Sr4InGe (C2/c); r2SCAN meta-GGA; energy above hull 63 meV/atom; cohesive energy 2.72 eV/atom; states at Fermi level 0.31 per eV per atom; unenhanced Sommerfeld coefficient 4.38 mJ/(mol K²); density 3.82 g/cm³
tetragonal Pt3YSb (I4mm, No. 107); r2SCAN meta-GGA; energy above hull 131 meV/atom; cohesive energy 5.58 eV/atom; states at Fermi level 0.40 per eV per atom; unenhanced Sommerfeld coefficient 4.75 mJ/(mol K²); density 13.1 g/cm³; formation energy with spin-orbit coupling -0.806 eV/atom
tetragonal NiMg2LaSr (P4/mmm, No. 123); r2SCAN meta-GGA; energy above hull 44 meV/atom; cohesive energy 2.89 eV/atom; states at Fermi level 0.48 per eV per atom; unenhanced Sommerfeld coefficient 5.65 mJ/(mol K²); density 3.90 g/cm³
orthorhombic MgY2 (Cmcm, No. 63); r2SCAN meta-GGA; energy above hull 8 meV/atom; cohesive energy 3.38 eV/atom; states at Fermi level 1.00 per eV per atom; unenhanced Sommerfeld coefficient 7.08 mJ/(mol K²); density 3.80 g/cm³
tetragonal Ru5TaSc4 (P4/mmm, No. 123); r2SCAN meta-GGA; energy above hull 18 meV/atom; cohesive energy 6.18 eV/atom; states at Fermi level 0.49 per eV per atom; unenhanced Sommerfeld coefficient 11.6 mJ/(mol K²); density 8.90 g/cm³; formation energy with spin-orbit coupling -0.624 eV/atom
PdAuGa3 (Immm); r2SCAN meta-GGA; energy above hull 67 meV/atom; cohesive energy 3.54 eV/atom; states at Fermi level 0.31 per eV per atom; unenhanced Sommerfeld coefficient 3.65 mJ/(mol K²); density 10.01 g/cm³; formation energy with spin-orbit coupling -0.339 eV/atom
trigonal GaNi3Mn2 (P-3m1, No. 164); r2SCAN meta-GGA; energy above hull 21 meV/atom; cohesive energy 4.21 eV/atom; states at Fermi level 0.74 per eV per atom; unenhanced Sommerfeld coefficient 10.44 mJ/(mol K²); density 8.09 g/cm³
cubic Zn4PdMg (F-43m, No. 216); r2SCAN meta-GGA; energy above hull 27 meV/atom; cohesive energy 2.27 eV/atom; states at Fermi level 0.18 per eV per atom; unenhanced Sommerfeld coefficient 2.52 mJ/(mol K²); density 7.49 g/cm³
tetragonal Ga3Pt4MnBa2 (P-4m2, No. 115); r2SCAN meta-GGA; energy above hull 68 meV/atom; cohesive energy 4.67 eV/atom; states at Fermi level 0.44 per eV per atom; unenhanced Sommerfeld coefficient 10.4 mJ/(mol K²); density 10.37 g/cm³; formation energy with spin-orbit coupling -0.790 eV/atom
tetragonal SnV2Ti (P42/mmc, No. 131); r2SCAN meta-GGA; energy above hull 118 meV/atom; cohesive energy 4.52 eV/atom; states at Fermi level 0.66 per eV per atom; unenhanced Sommerfeld coefficient 6.20 mJ/(mol K²); density 6.65 g/cm³; formation energy with spin-orbit coupling -0.202 eV/atom
Sc3Hf2 (C2/c); r2SCAN meta-GGA; energy above hull 41 meV/atom; cohesive energy 4.92 eV/atom; states at Fermi level 1.34 per eV per atom; unenhanced Sommerfeld coefficient 15.75 mJ/(mol K²); density 6.97 g/cm³; formation energy with spin-orbit coupling 0.035 eV/atom
tetragonal GaNi2Sc3 (P4/mmm, No. 123); r2SCAN meta-GGA; energy above hull 23 meV/atom; cohesive energy 4.57 eV/atom; states at Fermi level 0.63 per eV per atom; unenhanced Sommerfeld coefficient 8.82 mJ/(mol K²); density 5.36 g/cm³
hexagonal Ti6GeTe2 (P-62m, No. 189); r2SCAN meta-GGA; energy above hull 52 meV/atom; cohesive energy 4.62 eV/atom; states at Fermi level 0.71 per eV per atom; unenhanced Sommerfeld coefficient 15.03 mJ/(mol K²); density 6.31 g/cm³; formation energy with spin-orbit coupling -0.560 eV/atom
La3CoBi (Pm-3m); r²SCAN+rVV10; energy above hull 65 meV/atom; cohesive energy 4.57 eV/atom; states at Fermi level 0.64 per eV per atom; unenhanced Sommerfeld coefficient 7.50 mJ/(mol K²); density 7.72 g/cm³; formation energy with spin-orbit coupling -0.504 eV/atom
orthorhombic Mn2ScSi2 (Pbcm, No. 57); r2SCAN meta-GGA; energy above hull 50 meV/atom; cohesive energy 4.49 eV/atom; states at Fermi level 0.48 per eV per atom; unenhanced Sommerfeld coefficient 5.60 mJ/(mol K²); density 4.88 g/cm³
rhombohedral NbCr3S8 (R-3m, No. 166); r2SCAN meta-GGA; energy above hull 111 meV/atom; cohesive energy 4.24 eV/atom; states at Fermi level 0.55 per eV per atom; unenhanced Sommerfeld coefficient 15.5 mJ/(mol K²); density 3.71 g/cm³
orthorhombic Au2Ca3Ge3 (Cmcm, No. 63); r2SCAN meta-GGA; energy above hull 30 meV/atom; cohesive energy 3.84 eV/atom; states at Fermi level 0.34 per eV per atom; unenhanced Sommerfeld coefficient 6.40 mJ/(mol K²); density 6.88 g/cm³; formation energy with spin-orbit coupling -0.764 eV/atom
tetragonal Ir3CoY2Ge4 (P-4m2, No. 115); r2SCAN meta-GGA; energy above hull 53 meV/atom; cohesive energy 5.71 eV/atom; states at Fermi level 0.54 per eV per atom; unenhanced Sommerfeld coefficient 12.8 mJ/(mol K²); density 10.54 g/cm³; formation energy with spin-orbit coupling -0.722 eV/atom
tetragonal GaNi4Y2Si3 (P-4m2, No. 115); r2SCAN meta-GGA; energy above hull 5 meV/atom; cohesive energy 5.19 eV/atom; states at Fermi level 0.54 per eV per atom; unenhanced Sommerfeld coefficient 12.8 mJ/(mol K²); density 6.29 g/cm³
NiAs-type CrSe (P63/mmc); r2SCAN meta-GGA; energy above hull 38 meV/atom; cohesive energy 3.69 eV/atom; states at Fermi level 0.32 per eV per atom; unenhanced Sommerfeld coefficient 1.50 mJ/(mol K²); density 5.65 g/cm³ [experiment: density = 6.1 g/cm³ (hexagonal, 298 K)]
rhombohedral ZnPd6Ba2P (R-3m, No. 166); r2SCAN meta-GGA; energy above hull 57 meV/atom; cohesive energy 4.03 eV/atom; states at Fermi level 0.74 per eV per atom; unenhanced Sommerfeld coefficient 17.5 mJ/(mol K²); density 7.93 g/cm³
Sc3Co3Ga8 (Immm); r2SCAN meta-GGA; energy above hull 42 meV/atom; cohesive energy 3.96 eV/atom; states at Fermi level 0.32 per eV per atom; unenhanced Sommerfeld coefficient 10.6 mJ/(mol K²); density 6.59 g/cm³
tetragonal AuPt4Pd (P4/mmm, No. 123); r2SCAN meta-GGA; energy above hull 56 meV/atom; cohesive energy 5.02 eV/atom; states at Fermi level 1.31 per eV per atom; unenhanced Sommerfeld coefficient 18.48 mJ/(mol K²); density 19.25 g/cm³; formation energy with spin-orbit coupling 0.012 eV/atom
tetragonal In2PtPdBa (P4/nmm, No. 129); r2SCAN meta-GGA; energy above hull 0.0 meV/atom; cohesive energy 4.08 eV/atom; states at Fermi level 0.57 per eV per atom; unenhanced Sommerfeld coefficient 6.75 mJ/(mol K²); density 9.03 g/cm³; formation energy with spin-orbit coupling -0.744 eV/atom